First-principles data

Task: estimate the HSE06 result for B2P2Rb2S9 [Pmn21].
Answer: calculated least direct gap 3.51 eV and calculated band gap with spin-orbit coupling 3.50 eV

Q: What does HSE06 give for Al4C4Th [P-3m1]?
A: The calculated least direct gap is 0.99 eV and the calculated band gap with spin-orbit coupling is 0.35 eV.

Task: estimate the HSE06 result for Mn3SnCl8 [R-3m].
Answer: calculated least direct gap 4.11 eV and calculated band gap with spin-orbit coupling 3.98 eV

Q: What does r2SCAN+rVV10 give for CaPbBr4 [P2/m]?
A: The calculated least direct gap is 3.92 eV and the calculated band gap with spin-orbit coupling is 3.06 eV.

Task: estimate the HSE06 result for CuCoV2O7 [P1].
Answer: calculated least direct gap 2.81 eV

Task: estimate the HSE06 result for GaN4PZn2 [Pmn21].
Answer: calculated least direct gap 3.64 eV, density 5.61 g/cm³ and energy above competing phases 26 meV/atom

Q: What does HSE06 give for Ce2N7Np2 [Fd-3m]?
A: The calculated least direct gap is 1.87 eV.

Q: What does HSE06 give for C10H14F3NO3S [P21]?
A: The calculated least direct gap is 4.04 eV and the calculated band gap with spin-orbit coupling is 4.04 eV.

Q: What does HSE06 give for Cs2K3NaBr6 [C2/m]?
A: The calculated least direct gap is 5.40 eV, the calculated band gap with spin-orbit coupling is 5.24 eV and the calculated least direct gap with spin-orbit coupling is 5.24 eV.

Q: What does r2SCAN give for K2CaMg5Si8O22(OH)2 [C2]?
A: The calculated least direct gap is 5.27 eV.

Task: estimate the r2SCAN+rVV10 result for C12H8Cl3NO2S [P-1].
Answer: calculated least direct gap 3.34 eV

Task: estimate the HSE06 result for barium bismuth titanate [I4/mmm].
Answer: calculated least direct gap 3.51 eV, calculated band gap with spin-orbit coupling 2.61 eV and calculated least direct gap with spin-orbit coupling 3.00 eV
Experimentally, BaBi4Ti4O15 (orthorhombic Aurivillius, Cmc21) has an optical gap of 3.2 eV (direct, UV-vis absorption).

Task: estimate the r2SCAN+rVV10 result for S5Te2 [P212121].
Answer: calculated least direct gap 1.65 eV

Q: What does HSE06 give for Ga3Li2O8Sb [R-3m]?
A: The calculated least direct gap is 4.78 eV, the calculated band gap with spin-orbit coupling is 4.72 eV and the calculated least direct gap with spin-orbit coupling is 4.78 eV.

Q: What does HSE06 give for CuO6RaSi2 [I4/mmm]?
A: The calculated least direct gap is 4.30 eV and the calculated band gap with spin-orbit coupling is 4.26 eV.

Task: estimate the r2SCAN+rVV10 result for potassium tetrachlorogallate [Pnma].
Answer: calculated least direct gap 5.12 eV

Q: What does HSE06 give for O23Rb6Si10 [P-62m]?
A: The calculated least direct gap is 5.94 eV and the calculated band gap with spin-orbit coupling is 5.76 eV.

Task: estimate the HSE06 result for BiO2Rb7 [Cmmm].
Answer: calculated least direct gap 0.20 eV and calculated band gap with spin-orbit coupling 0.00 eV

Q: What does G0W0@HSE06 give for arsenic(III) iodide [R-3] (on the r2SCAN+rVV10 structure)?
A: The calculated least direct gap is 3.33 eV.

Task: estimate the r2SCAN0 result for MoO4Sc [Pbcn].
Answer: calculated least direct gap 2.66 eV and density 5.01 g/cm³

Q: What does HSE06 give for AgK3O8S2 [P-3m1]?
A: The calculated least direct gap is 5.71 eV and the calculated band gap with spin-orbit coupling is 5.52 eV.

Q: What does HSE06 give for C9H10Br2N2O3 [P-1]?
A: The calculated least direct gap is 4.22 eV and the calculated band gap with spin-orbit coupling is 4.21 eV.

Q: What does B3LYP give for alpha-phosphorus sesquisulfide [Pnma] (remark: it relaxed far from the starting structure)?
A: The calculated least direct gap is 4.59 eV.

Q: What does HSEsol give for CsP2N3F2 [P4332]?
A: The calculated least direct gap is 5.24 eV, the density is 3.30 g/cm³ and the energy above competing phases is 27 meV/atom.

Task: estimate the DD-r2SCANH result for C12A7 [I-4] (on the r2SCAN structure).
Answer: calculated least direct gap 4.93 eV
Measurements on Ca12Al14O33 (I-43d) find an optical gap of 5.0 eV (approximate value, undoped insulating).

Q: What does HSE06 give for FrInO8S2 [C2/m]?
A: The calculated least direct gap is 6.04 eV, the calculated band gap with spin-orbit coupling is 5.95 eV and the calculated least direct gap with spin-orbit coupling is 6.04 eV.

Q: What does r2SCAN give for CuO6PoSr2 [I4/m]?
A: The calculated least direct gap is 0.30 eV and the calculated band gap with spin-orbit coupling is 0.09 eV.

Q: What does HSE06 give for CuHgSeCl [Pbam]?
A: The calculated least direct gap is 1.57 eV, the calculated band gap with spin-orbit coupling is 1.58 eV and the calculated least direct gap with spin-orbit coupling is 1.58 eV.

Task: estimate the HSE06 result for RhF6 [Pnma].
Answer: calculated least direct gap 2.80 eV

Q: What does HSE06 give for MgNa2Te4U [P2/m]?
A: The calculated least direct gap is 1.76 eV.

Q: What does HSE06 give for CaCrAs2O7 [P21/c]?
A: The calculated least direct gap is 2.73 eV.

Q: What does HSE06 give for BrCuErO6Te2 [P21/c] (remark: 4f levels left out)?
A: The calculated least direct gap is 3.48 eV.